Crystal; Space group; Theory; Result
NiYAs; #194; mBEEF; unit cell volume (6 atoms) 108.2 Å³
AlNi6Nb; #187; DFT-r2SCAN; "unit cell volume 92.00 Å³; number of formula units Z 1"
HfTa2CN2; P3m1; DFT-r2SCAN; "unit cell volume (Z = 1) 66.86 Å³; volume per atom 11.14 Å³"
Ni3PrGe2; #191; DFT-r2SCAN; "unit cell volume (Z = 1) 92.94 Å³; volume per atom 15.49 Å³"
GaZnAuSr; #160; BEEF-vdW; "unit cell volume (hexagonal axes) 296.9 Å³; number of formula units Z 3"
Zn7Mg5Ge6O24; #1; SevenNet-l3i5 (machine-learned potential); "unit cell volume 582.3 Å³; number of formula units Z 1; volume per atom 13.87 Å³"
Pd7Pt3; #12; PET-OMat-S (machine-learned potential); unit cell volume (20 atoms) 306.6 Å³
PtNi2; Cmcm; DFT-PBEsol; "unit cell volume (12 atoms) 144.8 Å³; volume per atom 12.07 Å³"
Cu2ZnSnS4; I-4; DFT (LDA); "unit cell volume 302.5 Å³; number of atoms in the cell 16; volume per atom 18.91 Å³"
InF3; #167; DFT-PBE; unit cell volume (hexagonal axes, 24 atoms) 393.1 Å³
IrCa3O5; #51; r2SCAN+rVV10; "unit cell volume 1010 Å³; number of atoms in the cell 72"
TaYO4; #119; DFT-PBEsol; "unit cell volume 174.6 Å³; number of formula units Z 2; volume per atom 14.55 Å³"